Simulation summary

| Compound | Symmetry | Method | Result |
|---|---|---|---|
| nickel oxide | R3̄m | DFT-LDA | unit cell volume (hexagonal axes, Z = 3) 50.37 Å³ |
| Cu₂Al₅ | P6₃/mmc | SevenNet-l3i5 (machine-learned potential) | cell volume 419.5 Å³; number of atoms in the cell 28; volume per atom 14.98 Å³ |
| ZrTiN₂ | C2/m | DFT (PBEsol) | unit cell volume 170.4 Å³; number of formula units Z 4; volume per atom 10.65 Å³ |
| YHfCo₄ | F4̄3m | r2SCAN meta-GGA | unit cell volume (24 atoms) 346.3 Å³ |
| Cd3SSeTe | Imm2 | MACE-MPA-0 (machine-learned potential) | volume of the unit cell 369.7 Å³; number of formula units Z 2; volume per atom 30.81 Å³ |
| Cs₂HgZnF₆ | Fm3̄m | r2SCAN meta-GGA | unit cell volume 674.8 Å³; number of formula units Z 4 |
| Ag₂Ga₂SeTe₃ | C2 | HSEsol | cell volume V 451.6 Å³; number of formula units Z 2 |
| Pb₃Zr₂SnO₉ | Cm | r2SCAN meta-GGA | cell volume 433.1 Å³; number of atoms in the cell 30; volume per atom 14.44 Å³ |
| YCoSi₂ | Cmcm | DFT (PBEsol) | cell volume (16 atoms) 249.1 Å³; volume per atom 15.57 Å³ |
| KInClBr | Amm2 | rev-vdW-DF2 | unit-cell volume 250.4 Å³; number of formula units Z 2 |
| Hf₂TaS₄Se₂ | C2/m | r2SCAN+D3(BJ) | unit cell volume 400.9 Å³; number of atoms in the cell 18 |
| Al₂SnS | I4̄2d | SevenNet-0 (machine-learned potential) | cell volume 382.7 Å³; number of formula units Z 4 |